Formula, Functional, Remark, Result
hcp Er(0001)/hexagonal Tm(0001) stack, r2SCAN+rVV10, -, work of separation 2.75 J/m²; shortest distance across 3.44 Å; contact potential -0.0121 eV
monoclinic CuAl(11-2)/trigonal SrZn2As2(10-11) stack, r2SCAN+rVV10, this method failed a lab check: work of separation, work of separation 1.28 J/m²
defect chalcopyrite ZnAl2Se4(001)/rhombohedral NaTmS2(10-14) stack, r2SCAN+rVV10, -, work of separation 0.73 J/m²; shortest distance across 2.36 Å; interface dipole 2.15 eV
cubic GaSb(110)/rhombohedral CsICl2(10-11) stack, r2SCAN+rVV10, -, work of separation 1.06 J/m²; shortest distance across 2.27 Å; interface dipole -0.53 eV
orthorhombic InOF(101)/β-SiB3(010) stack, r2SCAN+rVV10, -, work of separation 2.37 J/m²; shortest distance across 1.43 Å; interface dipole -0.629 eV
monoclinic Cu6Sn5(001)/cubic CdTe(110) stack, r2SCAN+rVV10, this method failed a lab check: work of separation, work of separation 0.73 J/m²
cubic SiGe(110)/cubic Y2O3(110) stack, r2SCAN+rVV10, -, work of separation 1.87 J/m²; shortest distance across 1.68 Å; interface dipole 2.57 eV
Fe(110)/Ni2Si(100) (Co2Si structure), r2SCAN+rVV10, -, work of separation 4.13 J/m²; work of adhesion (at most twice the metal's surface energy) 4.13 J/m²; contact angle 63 degrees; spacing 1.84 Å
F-43m InAs(110) on Fm-3m PbTe(100), r2SCAN+rVV10, -, work of separation 0.346 J/m²; shortest distance across 2.96 Å; interface dipole 0.174 eV
"Fm-3m Pt(100) on I4/mmm Sr3Ti2O7(001), fit 2", r2SCAN+rVV10, this method failed a lab check: work of separation, work of separation 1.41 J/m²
cubic GaAs(110)/cubic CsPbF3(110) stack, r2SCAN+rVV10, -, work of separation 0.590 J/m²; shortest distance across 1.91 Å; interface dipole 1.68 eV
P-3m1 Co2AlSi2(01-11) on P-4m2 InGaAs2(001) [zincblende (100)], r2SCAN+rVV10, this method failed a lab check: work of separation, work of separation 1.43 J/m²
CaCu5-type ThIr5(10-10)/face-centered cubic Au(111) stack, r2SCAN+rVV10, -, work of separation 3.16 J/m²; shortest distance across 2.72 Å; contact potential -1.62 eV
anosovite-type Ta3N5(001)/tetragonal ZnF2(100) stack, r2SCAN+rVV10, -, work of separation 0.85 J/m²; shortest distance across 1.90 Å; interface dipole -0.66 eV
hexagonal ScB2(10-11)/cubic CaO(100) stack, r2SCAN+rVV10, this method failed a lab check: work of separation, work of separation 0.735 J/m²
Pd(001)/TiO2-terminated BaTiO3(001) (cubic perovskite structure), r2SCAN+rVV10, this method failed a lab check: a work of adhesion's change between two substrates, work of separation 1.58 J/m²; work of adhesion (at most twice the metal's surface energy) 1.58 J/m²; contact angle 104 degrees
orthorhombic MgB4(001)/orthorhombic BaCO3(100) stack, r2SCAN+rVV10, -, work of separation 1.61 J/m²; shortest distance across 1.42 Å; interface dipole 1.11 eV
Ag(001)/LiF(001) (rock salt structure), r2SCAN+rVV10, this method failed a lab check: a work of adhesion's change between two substrates, work of separation 0.370 J/m²; work of adhesion (at most twice the metal's surface energy) 0.371 J/m²; contact angle 136 degrees
tetragonal CuGaSe2(110)/rhombohedral BaTiO3(11-20) stack, r2SCAN+rVV10, -, work of separation 1.05 J/m²; shortest distance across 1.89 Å; interface dipole 1.66 eV
P63/mmc Ti2AlN(0001) on I-42d CuBSe2(110), r2SCAN+rVV10, this method failed a lab check: work of separation, work of separation 2.89 J/m²
rhombohedral PtTe(0001)/hexagonal La(0001) stack, r2SCAN+rVV10, -, work of separation 2.07 J/m²; shortest distance across 3.09 Å; contact potential 1.40 eV
TiN(001)/ZrO2(100) (polar orthorhombic hafnia structure), r2SCAN+rVV10, this method failed a lab check: a work of adhesion's change between two substrates, work of separation 1.76 J/m²; work of adhesion (at most twice the metal's surface energy) 1.76 J/m²; contact angle 91 degrees
tetragonal MgF2(110)/rhombohedral NaRhO2(10-14) stack, r2SCAN+rVV10, -, work of separation 1.00 J/m²; shortest distance across 2.11 Å; interface dipole 1.35 eV
cubic NbN(100)/cubic YN(100) stack, r2SCAN+rVV10, this method failed a lab check: work of separation, work of separation 1.16 J/m²